crystal; functional; remark; result; lab value
InAs–In₀.₆₂₅Al₀.₃₇₅As₀.₈₁₂₅Sb₀.₁₈₇₅ heterointerface, coherently strained to (001)-oriented GaSb; HSE06+SOC; -; "conduction band offset ΔE_c (positive if lower in InAs) 0.491 eV; valence band offset ΔE_v (positive if lower in In₀.₆₂₅Al₀.₃₇₅As₀.₈₁₂₅Sb₀.₁₈₇₅) -0.043 eV; calculated band gap E_g of InAs 0.263 eV; calculated band gap E_g of In₀.₆₂₅Al₀.₃₇₅As₀.₈₁₂₅Sb₀.₁₈₇₅ 0.711 eV"; -
SiSn (12.5% Sn)–SiGe (40.625% Ge) heterointerface, coherently strained to (001)-oriented Si₀.₈₇₅Sn₀.₁₂₅; HSE06+SOC; -; "conduction band offset ΔE_c (positive if lower in Si₀.₈₇₅Sn₀.₁₂₅) 0.056 eV; valence band offset ΔE_v (positive if lower in Si₀.₅₉₃₇₅Ge₀.₄₀₆₂₅) -0.038 eV; calculated band gap E_g of Si₀.₈₇₅Sn₀.₁₂₅ 0.829 eV; calculated band gap E_g of Si₀.₅₉₃₇₅Ge₀.₄₀₆₂₅ 0.847 eV"; -
AlGaN (68.75% Al)–AlGaN (56.25% Al) heterointerface, coherently strained to (0001)-oriented AlN; HSE06+SOC; -; "conduction band offset ΔE_c (positive if lower in Al₀.₆₈₇₅Ga₀.₃₁₂₅N) -0.189 eV; calculated band gap E_g of Al₀.₆₈₇₅Ga₀.₃₁₂₅N 4.797 eV; calculated band gap E_g of Al₀.₅₆₂₅Ga₀.₄₃₇₅N 4.539 eV"; -
InSb/MgSe0.0625Te0.9375 on InSb(110); HSE06+SOC; this method failed a lab check: barrier for electrons; conduction band offset ΔE_c (positive if lower in InSb) 1.174 eV; -
BiScO₃–Ba₀.₅Sr₀.₅HfO₃ heterointerface, coherently strained to (001)-oriented BaZr₀.₅Ti₀.₅O₃; a dielectric-dependent hybrid+SOC; this method failed a lab check: barrier for electrons; conduction band offset ΔE_c (positive if lower in BiScO₃) 1.500 eV; -
MgSeTe (12.5% Te)–CdSe heterointerface, coherently strained to (110)-oriented Hg₀.₄₃₇₅Cd₀.₅₆₂₅Se; HSE06+SOC; -; "conduction band offset ΔE_c (positive if lower in MgSe₀.₈₇₅Te₀.₁₂₅) -1.138 eV; valence band offset ΔE_v (positive if lower in CdSe) -0.312 eV; calculated band gap E_g of MgSe₀.₈₇₅Te₀.₁₂₅ 2.819 eV; calculated band gap E_g of CdSe 1.368 eV"; -
SiGe (21.875% Ge)–Si heterointerface, coherently strained to (110)-oriented Si; HSE06+SOC; -; "conduction band offset ΔE_c (positive if lower in Si₀.₇₈₁₂₅Ge₀.₂₁₈₇₅) -0.056 eV; valence band offset ΔE_v (positive if lower in Si) 0.240 eV; calculated band gap E_g of Si₀.₇₈₁₂₅Ge₀.₂₁₈₇₅ 0.938 eV; calculated band gap E_g of Si 1.123 eV"; -
In₀.₅Ga₀.₅As₀.₇₅Sb₀.₂₅–AlGaSb (37.5% Al) heterointerface, coherently strained to (001)-oriented GaSb; HSE06+SOC; -; "conduction band offset ΔE_c (positive if lower in In₀.₅Ga₀.₅As₀.₇₅Sb₀.₂₅) 1.027 eV; valence band offset ΔE_v (positive if lower in Al₀.₃₇₅Ga₀.₆₂₅Sb) -0.134 eV; calculated band gap E_g of In₀.₅Ga₀.₅As₀.₇₅Sb₀.₂₅ 0.165 eV; calculated band gap E_g of Al₀.₃₇₅Ga₀.₆₂₅Sb 1.058 eV"; -
AlAs–InGaAs (18.75% In) heterointerface, coherently strained to (001)-oriented GaAs; HSE06+SOC; -; "conduction band offset ΔE_c (positive if lower in AlAs) -0.278 eV; valence band offset ΔE_v (positive if lower in In₀.₁₈₇₅Ga₀.₈₁₂₅As) -0.659 eV; calculated band gap E_g of AlAs 1.97 eV; calculated band gap E_g of In₀.₁₈₇₅Ga₀.₈₁₂₅As 1.03 eV"; -
Ge–Si₀.₃₁₂₅Ge₀.₆₅₆₂₅Sn₀.₀₃₁₂₅ heterointerface, coherently strained to (001)-oriented Ge; HSE06+SOC; -; "conduction band offset ΔE_c (positive if lower in Ge) -0.101 eV; valence band offset ΔE_v (positive if lower in Si₀.₃₁₂₅Ge₀.₆₅₆₂₅Sn₀.₀₃₁₂₅) 0.172 eV; calculated band gap E_g of Ge 0.716 eV; calculated band gap E_g of Si₀.₃₁₂₅Ge₀.₆₅₆₂₅Sn₀.₀₃₁₂₅ 0.786 eV"; -
GaAsP (12.5% P)–AlAsP (31.25% P) heterointerface, coherently strained to (110)-oriented AlAs₀.₆₈₇₅P₀.₃₁₂₅; HSE06+SOC; -; "conduction band offset ΔE_c (positive if lower in GaAs₀.₈₇₅P₀.₁₂₅) -0.177 eV; valence band offset ΔE_v (positive if lower in AlAs₀.₆₈₇₅P₀.₃₁₂₅) 0.691 eV; calculated band gap E_g of GaAs₀.₈₇₅P₀.₁₂₅ 1.50 eV; calculated band gap E_g of AlAs₀.₆₈₇₅P₀.₃₁₂₅ 2.01 eV"; -
Ge–SiGe (40.625% Ge) heterointerface, coherently strained to (110)-oriented Si; HSE06+SOC; -; "conduction band offset ΔE_c (positive if lower in Ge) -0.0481 eV; valence band offset ΔE_v (positive if lower in Si₀.₅₉₃₇₅Ge₀.₄₀₆₂₅) 0.648 eV; calculated band gap E_g of Ge 0.173 eV; calculated band gap E_g of Si₀.₅₉₃₇₅Ge₀.₄₀₆₂₅ 0.772 eV"; -
Ge–GaAs heterointerface, coherently strained to (110)-oriented GaAs; HSE06+SOC; this method failed a lab check: barrier for electrons; conduction band offset ΔE_c (positive if lower in Ge) 0.011 eV; the interface of Ge with GaAs: conduction band offset 0.268 eV (GaAs's edge is the higher, 300 K)
AlGaP (56.25% Al)–AlAsP (87.5% P) heterointerface, coherently strained to (001)-oriented AlAs₀.₁₂₅P₀.₈₇₅; HSE06+SOC; -; "conduction band offset ΔE_c (positive if lower in Al₀.₅₆₂₅Ga₀.₄₃₇₅P) -0.189 eV; valence band offset ΔE_v (positive if lower in AlAs₀.₁₂₅P₀.₈₇₅) 0.197 eV; calculated band gap E_g of Al₀.₅₆₂₅Ga₀.₄₃₇₅P 2.161 eV; calculated band gap E_g of AlAs₀.₁₂₅P₀.₈₇₅ 2.169 eV"; -
InP–InAsP (31.25% P) heterointerface, coherently strained to (001)-oriented AlP₀.₃₁₂₅Sb₀.₆₈₇₅; HSE06+SOC; -; "conduction band offset ΔE_c (positive if lower in InP) -0.326 eV; valence band offset ΔE_v (positive if lower in InAs₀.₆₈₇₅P₀.₃₁₂₅) -0.334 eV; calculated band gap E_g of InP 1.278 eV; calculated band gap E_g of InAs₀.₆₈₇₅P₀.₃₁₂₅ 0.619 eV"; -
ZnCdTe (87.5% Zn)–AlGaSb (81.25% Al) heterointerface, coherently strained to (110)-oriented Al₀.₁₂₅Ga₀.₈₇₅Sb; HSE06+SOC; this method failed a lab check: barrier for electrons; conduction band offset ΔE_c (positive if lower in Zn₀.₈₇₅Cd₀.₁₂₅Te) 0.0270 eV; -
AlN–AlGaN (87.5% Al) heterointerface, coherently strained to (0001)-oriented GaN; HSE06+SOC; -; "conduction band offset ΔE_c (positive if lower in AlN) -0.273 eV; calculated band gap E_g of AlN 5.080 eV; calculated band gap E_g of Al₀.₈₇₅Ga₀.₁₂₅N 4.799 eV"; -
YScO₃–SrHf₀.₅Ti₀.₅O₃ heterointerface, coherently strained to (001)-oriented SrTiO₃; a dielectric-dependent hybrid+SOC; this method failed a lab check: barrier for electrons; conduction band offset ΔE_c (positive if lower in YScO₃) -2.491 eV; -
InGaAs (37.5% In)–InAlP (50% In) heterointerface, coherently strained to (001)-oriented In₀.₂₅Ga₀.₇₅As; HSE06+SOC; -; "conduction band offset ΔE_c (positive if lower in In₀.₃₇₅Ga₀.₆₂₅As) 0.526 eV; valence band offset ΔE_v (positive if lower in In₀.₅Al₀.₅P) 0.737 eV; calculated band gap E_g of In₀.₃₇₅Ga₀.₆₂₅As 0.770 eV; calculated band gap E_g of In₀.₅Al₀.₅P 2.03 eV"; -
Hg0.5Cd0.5Te/MgTe on CdTe(110); HSE06+SOC; -; "conduction band offset ΔE_c (positive if lower in Hg₀.₅Cd₀.₅Te) 1.552 eV; valence band offset ΔE_v (positive if lower in MgTe) 0.914 eV; calculated band gap E_g of Hg₀.₅Cd₀.₅Te 0.426 eV; calculated band gap E_g of MgTe 2.891 eV"; -
AlSb–GaAsSb (93.75% Sb) heterointerface, coherently strained to (001)-oriented GaSb; HSE06+SOC; -; "conduction band offset ΔE_c (positive if lower in AlSb) -0.522 eV; valence band offset ΔE_v (positive if lower in GaAs₀.₀₆₂₅Sb₀.₉₃₇₅) -0.434 eV; calculated band gap E_g of AlSb 1.456 eV; calculated band gap E_g of GaAs₀.₀₆₂₅Sb₀.₉₃₇₅ 0.500 eV"; -
In₀.₃₇₅Ga₀.₆₂₅As₀.₁₂₅Sb₀.₈₇₅–Al₀.₄₃₇₅Ga₀.₅₆₂₅As₀.₁₂₅Sb₀.₈₇₅ heterointerface, coherently strained to (001)-oriented AlAs₀.₂₅Sb₀.₇₅; HSE06+SOC; -; "conduction band offset ΔE_c (positive if lower in In₀.₃₇₅Ga₀.₆₂₅As₀.₁₂₅Sb₀.₈₇₅) 0.522 eV; valence band offset ΔE_v (positive if lower in Al₀.₄₃₇₅Ga₀.₅₆₂₅As₀.₁₂₅Sb₀.₈₇₅) 0.302 eV; calculated band gap E_g of In₀.₃₇₅Ga₀.₆₂₅As₀.₁₂₅Sb₀.₈₇₅ 0.327 eV; calculated band gap E_g of Al₀.₄₃₇₅Ga₀.₅₆₂₅As₀.₁₂₅Sb₀.₈₇₅ 1.15 eV"; -
AlAsSb (81.25% Sb)–InAsSb (31.25% Sb) heterointerface, coherently strained to (001)-oriented GaSb; HSE06+SOC; -; "conduction band offset ΔE_c (positive if lower in AlAs₀.₁₈₇₅Sb₀.₈₁₂₅) -1.194 eV; calculated band gap E_g of AlAs₀.₁₈₇₅Sb₀.₈₁₂₅ 1.441 eV"; -
Al₀.₆₂₅Ga₀.₃₇₅As₀.₅Sb₀.₅–InP heterointerface, coherently strained to (001)-oriented InP; HSE06+SOC; -; "conduction band offset ΔE_c (positive if lower in Al₀.₆₂₅Ga₀.₃₇₅As₀.₅Sb₀.₅) -0.733 eV; valence band offset ΔE_v (positive if lower in InP) 0.560 eV; calculated band gap E_g of Al₀.₆₂₅Ga₀.₃₇₅As₀.₅Sb₀.₅ 1.56 eV; calculated band gap E_g of InP 1.38 eV"; -
β-(Al0.375Ga0.625)2O3–β-(Al0.625Ga0.375)2O3 heterointerface, coherently strained to (001)-oriented β-(Al0.375Ga0.625)2O3; a dielectric-dependent hybrid+SOC; -; "conduction band offset ΔE_c (positive if lower in β-(Al0.375Ga0.625)2O3) 0.481 eV; calculated band gap E_g of β-(Al0.375Ga0.625)2O3 5.937 eV; calculated band gap E_g of β-(Al0.625Ga0.375)2O3 6.570 eV"; -
LaAl₀.₅Ga₀.₅O₃–SrZr₀.₂₅Ti₀.₇₅O₃ heterointerface, coherently strained to (001)-oriented LaAl₀.₅Ga₀.₅O₃; a dielectric-dependent hybrid+SOC; this method failed a lab check: barrier for electrons; conduction band offset ΔE_c (positive if lower in LaAl₀.₅Ga₀.₅O₃) -2.353 eV; -
InAlAs (50% In)–GaAsSb (37.5% Sb) heterointerface, coherently strained to (001)-oriented InP; HSE06+SOC; -; "conduction band offset ΔE_c (positive if lower in In₀.₅Al₀.₅As) -0.139 eV; valence band offset ΔE_v (positive if lower in GaAs₀.₆₂₅Sb₀.₃₇₅) -0.653 eV; calculated band gap E_g of In₀.₅Al₀.₅As 1.43 eV; calculated band gap E_g of GaAs₀.₆₂₅Sb₀.₃₇₅ 0.637 eV"; -
CaSn₀.₇₅Ti₀.₂₅O₃–KNbO₃ heterointerface, coherently strained to (001)-oriented CaSn₀.₇₅Ti₀.₂₅O₃; a dielectric-dependent hybrid+SOC; this method failed a lab check: barrier for electrons; conduction band offset ΔE_c (positive if lower in CaSn₀.₇₅Ti₀.₂₅O₃) -2.05 eV; -
InPSb (6.25% Sb)–CdSTe (12.5% Te) heterointerface, coherently strained to (110)-oriented InP₀.₉₃₇₅Sb₀.₀₆₂₅; HSE06+SOC; this method failed a lab check: barrier for electrons; conduction band offset ΔE_c (positive if lower in InP₀.₉₃₇₅Sb₀.₀₆₂₅) -0.102 eV; -
AlGaAs (93.75% Al)–InAlP (37.5% In) heterointerface, coherently strained to (001)-oriented Al₀.₉₃₇₅Ga₀.₀₆₂₅As; HSE06+SOC; -; "conduction band offset ΔE_c (positive if lower in Al₀.₉₃₇₅Ga₀.₀₆₂₅As) -0.146 eV; valence band offset ΔE_v (positive if lower in In₀.₃₇₅Al₀.₆₂₅P) 0.272 eV; calculated band gap E_g of Al₀.₉₃₇₅Ga₀.₀₆₂₅As 1.990 eV; calculated band gap E_g of In₀.₃₇₅Al₀.₆₂₅P 2.116 eV"; -
AlGaAs (43.75% Al)–AlGaAs (56.25% Al) heterointerface, coherently strained to (001)-oriented GaAs; HSE06+SOC; -; "conduction band offset ΔE_c (positive if lower in Al₀.₄₃₇₅Ga₀.₅₆₂₅As) -0.035 eV; valence band offset ΔE_v (positive if lower in Al₀.₅₆₂₅Ga₀.₄₃₇₅As) 0.076 eV; calculated band gap E_g of Al₀.₄₃₇₅Ga₀.₅₆₂₅As 1.916 eV; calculated band gap E_g of Al₀.₅₆₂₅Ga₀.₄₃₇₅As 1.956 eV"; -
InAs–Al₀.₆₂₅Ga₀.₃₇₅As₀.₂₅Sb₀.₇₅ heterointerface, coherently strained to (001)-oriented InAs₀.₆₈₇₅P₀.₃₁₂₅; HSE06+SOC; -; "conduction band offset ΔE_c (positive if lower in InAs) 1.336 eV; valence band offset ΔE_v (positive if lower in Al₀.₆₂₅Ga₀.₃₇₅As₀.₂₅Sb₀.₇₅) -0.220 eV; calculated band gap E_g of InAs 0.310 eV; calculated band gap E_g of Al₀.₆₂₅Ga₀.₃₇₅As₀.₂₅Sb₀.₇₅ 1.426 eV"; -